Simulation summary

According to r²SCAN, Rb3MnH8 in P63mc has a total spin moment of 2.00 μB per formula unit. According to r2SCAN+rVV10, copper zinc bromide (CuZnBr₄) in I-4 has a net magnetic moment of 1.00 μB/formula unit. At the PBE+U level, sodium iron oxide (Na₂Fe₃O₅) in P-3m1 (remark: the magnetic order is undecided) shows a magnetic moment of 4.38 μB per formula unit. At the r2SCAN+rVV10 level, In4TeSe5 in P1 shows a total spin moment of 0.00 μB/formula unit. According to LDA, intermetallic HfVAu₄ in P4/mmm (remark: other calculations of this phase find no net moment) has a total magnetization of 1.77 μB per formula unit. At the optB86b-vdW level, lead sulfide (PbS₃) in P2₁/m shows a magnetic moment of 0.00 μB/formula unit. At the r²SCAN level, MnGeO₃ in Pmma (remark: not the ground state) shows a magnetic moment of 4.98 μB per formula unit. According to r2SCANh, francium osmium fluoride (FrOsF₆) in R-3m (remark: other calculations of this phase find no net moment) has a total magnetic moment of 3.00 μB per formula unit. At the r²SCAN level, KSCN in Pnma shows a total magnetic moment of 0.00 μB per formula unit. According to r²SCAN, SnMo₆S₈ Chevrel phase has a net moment of 0.00 μB/formula unit. According to LDA, titanium aluminum oxide (TiAlO₃) in R3c (remark: another spin order may be lower) has a net magnetic moment of 0.98 μB/formula unit. According to r²SCAN, BaRh2Ge2As4 in P21 has a magnetic moment per formula unit of 0.00 μB.